With DFT-PBEsol, we obtain for a sheet of 1T-CrTe2 in P-3m1 (2 layers) a density of states within about 0.2 eV of the Fermi energy of 0.619 states/eV per atom, a spin polarisation of the electronic states near the Fermi level of 51.10 % and a largest local spin magnetic moment μ_spin of 2.670 Bohr magnetons.

With r2SCAN+SOC, we obtain for WRu3 in Cmmm (on the lattice of WMo3) a density of states within about 0.2 eV of the Fermi energy of 1.785 states/eV per atom and a mean carrier speed at the Fermi energy of 2.620 10⁵ m/s.

Calculations on CuCoPd2As2 in P-4m2 with DFT-HSE06 yield a density of states within about 0.2 eV of the Fermi energy of 0.433 states/eV per atom, a spin polarisation of the electronic states near the Fermi level of -5.40 % and a largest local spin magnetic moment μ_spin of 2.035 Bohr magnetons.

With rSCAN, we obtain for W2AlSb3 in P-4m2 a density of states within about 0.2 eV of the Fermi energy of 0.759 states/eV per atom.

With vdW-DF-cx, we obtain for Pd8Zn2Sb(110) surface in C2/m (11.6 Å film) a density of states within about 0.2 eV of the Fermi energy of 0.478 states/eV per atom.

Calculations on BaCaZn in P4/nmm with HSEsol yield a density of states within about 0.2 eV of the Fermi energy of 0.807 states/eV per atom.

Calculations on ordered In0.75Ga0.25As in I4/mmm (at 1 GPa) with DFT-HSE06 yield a density of states within about 0.2 eV of the Fermi energy of 0.504 states/eV per atom.

With r2SCAN+rVV10, we obtain for Cu4PtAl5 in P4/mmm a density of states within about 0.2 eV of the Fermi energy of 0.228 states/eV per atom.

Calculations on Ti2N in Pnnm (on the lattice of Hf2N) with DFT-PBEsol yield a density of states within about 0.2 eV of the Fermi energy of 0.616 states/eV per atom.

Calculations on WV2S2Se4 in P3m1 (+1.5% shear strain between [11-20] and [1-100]) with N12 yield a density of states within about 0.2 eV of the Fermi energy of 0.508 states/eV per atom, a spin polarisation of the electronic states near the Fermi level of -3.84 % and a largest local spin magnetic moment μ_spin of 0.585 Bohr magnetons.

With DFT (LDA), we obtain for YAu2(001) surface in I4/mmm (8.9 Å film) a density of states within about 0.2 eV of the Fermi energy of 0.785 states/eV per atom.

Calculations on Ni5Si in P-62m with DFT-r2SCAN yield a density of states within about 0.2 eV of the Fermi energy of 1.190 states/eV per atom.